formula; symmetry; lab value; method; remark; result
SrSn2Te3; P-3m1, #164; -; r2SCAN+rVV10; -; "E_hull 48 meV/atom; E_coh per atom 3.55 eV per atom; crystallographic density Dx 5.79 g/cm³; heat of formation with spin-orbit effects included -0.807 eV per atom"
LiS2; P21/c, #14; -; r²SCAN; -; "E_hull 39 meV/atom; E_coh per atom 3.21 eV per atom; crystallographic density Dx 2.10 g/cm³"
NaCdAs; Pnma, #62; -; r²SCAN; -; "E_hull 0.0 meV/atom; E_coh per atom 2.18 eV per atom; crystallographic density Dx 5.14 g/cm³"
Cs5AuP2; P63/mmc; -; r2SCAN+rVV10; -; "E_hull 5 meV/atom; E_coh per atom 2.34 eV per atom; crystallographic density Dx 4.87 g/cm³; heat of formation with spin-orbit effects included -0.491 eV per atom"
K3Na3VI8; R-3m, #166; -; r2SCAN+U+rVV10; -; "E_hull 30 meV/atom; crystallographic density Dx 3.59 g/cm³; heat of formation with spin-orbit effects included -1.375 eV per atom"
Li3PrPm2Te6; C2/m, #12; -; r2SCAN+rVV10; 4f levels left out; "E_hull 1 meV/atom; crystallographic density Dx 5.61 g/cm³; heat of formation with spin-orbit effects included -1.514 eV per atom"
KAgSeCl6; P312, #149; -; r2SCAN+rVV10; -; "E_hull 66 meV/atom; E_coh per atom 2.54 eV per atom; crystallographic density Dx 2.86 g/cm³"
Ba2Co2PaO6; R-3m, #166; -; r2SCAN+U; -; "E_hull 159 meV/atom; crystallographic density Dx 6.48 g/cm³; heat of formation with spin-orbit effects included -2.627 eV per atom"
C18H20N4O4; P1; -; r2SCAN+rVV10; -; "E_hull 228 meV/atom; E_coh per atom 4.88 eV per atom; crystallographic density Dx 1.47 g/cm³"
Ca2Cu3O4Br2; I4/mmm, #139; -; r²SCAN; -; "E_hull 29 meV/atom; E_coh per atom 4.35 eV per atom; crystallographic density Dx 4.44 g/cm³"
CdV2O4; I41/a; CdV2O4 (Fd-3m): density = 5500 kg/m³, or 5.5 g/cm³; r2SCAN+U; -; "E_hull 0.0 meV/atom; crystallographic density Dx 5.59 g/cm³"
NpPuBr6; C2/m, #12; -; r2SCAN+rVV10; -; "E_hull 85 meV/atom; E_coh per atom 4.05 eV per atom; crystallographic density Dx 5.58 g/cm³; heat of formation with spin-orbit effects included -1.811 eV per atom"
Cs3AcAs2O6; P-3m1, #164; -; r²SCAN; -; "E_hull 0.0 meV/atom; E_coh per atom 4.52 eV per atom; crystallographic density Dx 5.32 g/cm³; heat of formation with spin-orbit effects included -2.155 eV per atom"
Sr2Se3; C2/c, #15; -; r2SCAN+rVV10; -; "E_hull 79 meV/atom; E_coh per atom 4.23 eV per atom; crystallographic density Dx 4.86 g/cm³"
CdTc2O8 (cadmium pertechnetate); P-3m1, #164; -; r2SCAN+rVV10; -; "E_hull 0.0 meV/atom; E_coh per atom 4.89 eV per atom; crystallographic density Dx 4.46 g/cm³"
BaZnF4 (barium zinc fluoride); I4/mcm, #140; -; r²SCAN; -; "E_hull 104 meV/atom; E_coh per atom 4.48 eV per atom; crystallographic density Dx 4.68 g/cm³"